Calculated properties

At the DFT-PBEsol level, orthorhombic Co<sub>2</sub>MgSi (cobalt magnesium silicide) (#71) shows a Poisson's ratio (Hill average) of 0.269, a longitudinal speed of sound in a polycrystal of 7.081 km/s, a transverse speed of sound in a polycrystal of 3.979 km/s and an elastic Debye temperature of 589.3 K.
At the r2SCAN+rVV10 level, trigonal CaMn<sub>2</sub>Sb<sub>2</sub> (calcium manganese antimonide) (#164) (temp. 300 K) shows a median free path (heat carriers) of 36 nm, a median speed (heat carriers) of 1.9 km/s and a median lifetime (heat carriers) of 19 ps.